HfIr3B4 (space group P63/m), electrons
functional: HSE06+SOC
900 K Seebeck coefficient when doped to 1e+18 carriers per cubic centimeter: 2 uV/K
900 K Seebeck coefficient when doped to 1e+19 carriers per cubic centimeter: 2 uV/K
900 K Seebeck coefficient when doped to 1e+20 carriers per cubic centimeter: 2 uV/K
900 K Seebeck coefficient when doped to 1e+21 carriers per cubic centimeter: 6 uV/K

Ni3InN (space group Pm-3m), electrons
functional: HSE06+SOC
900 K Seebeck coefficient when doped to 1e+18 carriers per cubic centimeter: 20 uV/K
900 K Seebeck coefficient when doped to 1e+19 carriers per cubic centimeter: 20 uV/K
900 K Seebeck coefficient when doped to 1e+20 carriers per cubic centimeter: 20 uV/K
900 K Seebeck coefficient when doped to 1e+21 carriers per cubic centimeter: 17 uV/K

hafnium germanate (space group I41/amd), electrons as charge carriers
functional: HSE06+SOC
900 K Seebeck coefficient when doped to 1e+18 carriers per cubic centimeter: -543 uV/K
900 K Seebeck coefficient when doped to 1e+19 carriers per cubic centimeter: -346 uV/K
900 K Seebeck coefficient when doped to 1e+20 carriers per cubic centimeter: -164 uV/K

MgZnTe2 (space group Cm), hole transport
functional: HSE06+SOC
900 K Seebeck coefficient when doped to 1e+18 carriers per cubic centimeter: 648 uV/K
900 K Seebeck coefficient when doped to 1e+19 carriers per cubic centimeter: 450 uV/K
900 K Seebeck coefficient when doped to 1e+20 carriers per cubic centimeter: 258 uV/K
900 K Seebeck coefficient when doped to 1e+21 carriers per cubic centimeter: 94 uV/K

orthorhombic distrontium silicide (space group Pnma), electrons as charge carriers
functional: HSE06+SOC
900 K Seebeck coefficient when doped to 1e+18 carriers per cubic centimeter: -438 uV/K
900 K Seebeck coefficient when doped to 1e+19 carriers per cubic centimeter: -330 uV/K
900 K Seebeck coefficient when doped to 1e+20 carriers per cubic centimeter: -174 uV/K
900 K Seebeck coefficient when doped to 1e+21 carriers per cubic centimeter: -106 uV/K

Y3ONS2 (space group C2/m), holes
functional: r2SCAN+SOC
900 K Seebeck coefficient when doped to 1e+18 carriers per cubic centimeter: 711 uV/K
900 K Seebeck coefficient when doped to 1e+19 carriers per cubic centimeter: 513 uV/K
900 K Seebeck coefficient when doped to 1e+20 carriers per cubic centimeter: 317 uV/K
900 K Seebeck coefficient when doped to 1e+21 carriers per cubic centimeter: 141 uV/K

BaCaGeS4 (space group P21/m), electrons
functional: r2SCAN+SOC
900 K Seebeck coefficient when doped to 1e+18 carriers per cubic centimeter: -715 uV/K
900 K Seebeck coefficient when doped to 1e+19 carriers per cubic centimeter: -517 uV/K
900 K Seebeck coefficient when doped to 1e+20 carriers per cubic centimeter: -322 uV/K
900 K Seebeck coefficient when doped to 1e+21 carriers per cubic centimeter: -145 uV/K

Ca5MgSe6 (space group C2/m), hole transport
functional: HSE06+SOC
900 K Seebeck coefficient when doped to 1e+18 carriers per cubic centimeter: 635 uV/K
900 K Seebeck coefficient when doped to 1e+19 carriers per cubic centimeter: 437 uV/K
900 K Seebeck coefficient when doped to 1e+20 carriers per cubic centimeter: 246 uV/K
900 K Seebeck coefficient when doped to 1e+21 carriers per cubic centimeter: 98 uV/K

NaH2AsO4·H2O (space group P21/m), holes
functional: HSE06+SOC
remark: The holes are so heavy that they may hop rather than move in bands, which the calculation assumes
900 K Seebeck coefficient when doped to 1e+18 carriers per cubic centimeter: 874 uV/K
900 K Seebeck coefficient when doped to 1e+19 carriers per cubic centimeter: 676 uV/K
900 K Seebeck coefficient when doped to 1e+20 carriers per cubic centimeter: 478 uV/K
900 K Seebeck coefficient when doped to 1e+21 carriers per cubic centimeter: 280 uV/K

tantalum tetrachloride (space group C2/m), hole transport
functional: r2SCAN+SOC
remark: The undoped crystal's own electrons and holes change the coefficient by 10 μV/K or more up to 10¹⁹ per cm³ at 900 K, and the second set's often at heavier doping and lower temperature too. Those values, of which some even have their sign reversed, hang on the gap, and on giving electrons and holes the same relaxation time. r2SCAN usually makes a gap too narrow. HSE06 gives these bands a gap of 2.09 eV; The holes are so heavy that they may hop rather than move in bands, which the calculation assumes
900 K Seebeck coefficient when doped to 1e+18 carriers per cubic centimeter: -659 uV/K
900 K Seebeck coefficient when doped to 1e+19 carriers per cubic centimeter: 478 uV/K
900 K Seebeck coefficient when doped to 1e+20 carriers per cubic centimeter: 379 uV/K
900 K Seebeck coefficient when doped to 1e+21 carriers per cubic centimeter: 171 uV/K

SrMg2Bi2 (space group P-3m1), electrons as charge carriers
functional: r2SCAN+SOC
remark: The undoped crystal's own electrons and holes change the coefficient by 10 μV/K or more up to 10¹⁸ per cm³ at 600 K and up to 10¹⁹ at 900 K, and the second set's often at heavier doping and lower temperature too. Those values hang on the gap, and on giving electrons and holes the same relaxation time. r2SCAN usually makes a gap too narrow. HSE06 gives these bands a gap of 0.50 eV
900 K Seebeck coefficient when doped to 1e+18 carriers per cubic centimeter: -217 uV/K
900 K Seebeck coefficient when doped to 1e+19 carriers per cubic centimeter: -437 uV/K
900 K Seebeck coefficient when doped to 1e+20 carriers per cubic centimeter: -272 uV/K
900 K Seebeck coefficient when doped to 1e+21 carriers per cubic centimeter: -103 uV/K

InAlSe2 (space group C2/c), hole transport
functional: HSE06+SOC
900 K Seebeck coefficient when doped to 1e+18 carriers per cubic centimeter: 88 uV/K
900 K Seebeck coefficient when doped to 1e+19 carriers per cubic centimeter: 376 uV/K
900 K Seebeck coefficient when doped to 1e+20 carriers per cubic centimeter: 214 uV/K
900 K Seebeck coefficient when doped to 1e+21 carriers per cubic centimeter: 83 uV/K

Ba3SrMo4O16 (space group P1), electrons as charge carriers
functional: r2SCAN+SOC
900 K Seebeck coefficient when doped to 1e+18 carriers per cubic centimeter: -799 uV/K
900 K Seebeck coefficient when doped to 1e+19 carriers per cubic centimeter: -601 uV/K
900 K Seebeck coefficient when doped to 1e+20 carriers per cubic centimeter: -403 uV/K
900 K Seebeck coefficient when doped to 1e+21 carriers per cubic centimeter: -211 uV/K

BeZnGe2As4 (space group I-4), hole transport
functional: r2SCAN+SOC
remark: The undoped crystal's own electrons and holes change the coefficient by 10 μV/K or more up to 10¹⁸ per cm³ at 900 K, and the second set's often at heavier doping and lower temperature too. Those values hang on the gap, and on giving electrons and holes the same relaxation time. r2SCAN usually makes a gap too narrow. HSE06 gives these bands a gap of 1.20 eV
900 K Seebeck coefficient when doped to 1e+18 carriers per cubic centimeter: 471 uV/K
900 K Seebeck coefficient when doped to 1e+19 carriers per cubic centimeter: 424 uV/K
900 K Seebeck coefficient when doped to 1e+20 carriers per cubic centimeter: 242 uV/K
900 K Seebeck coefficient when doped to 1e+21 carriers per cubic centimeter: 102 uV/K

PrAuGe (space group P63mc), holes
functional: HSE06
900 K Seebeck coefficient when doped to 1e+18 carriers per cubic centimeter: -12 uV/K
900 K Seebeck coefficient when doped to 1e+19 carriers per cubic centimeter: -12 uV/K
900 K Seebeck coefficient when doped to 1e+20 carriers per cubic centimeter: -10 uV/K
900 K Seebeck coefficient when doped to 1e+21 carriers per cubic centimeter: 17 uV/K

Ag2CdSiSe4 (space group I-42m), electrons as charge carriers
functional: HSE06+SOC
900 K Seebeck coefficient when doped to 1e+18 carriers per cubic centimeter: -396 uV/K
900 K Seebeck coefficient when doped to 1e+19 carriers per cubic centimeter: -208 uV/K
900 K Seebeck coefficient when doped to 1e+20 carriers per cubic centimeter: -74 uV/K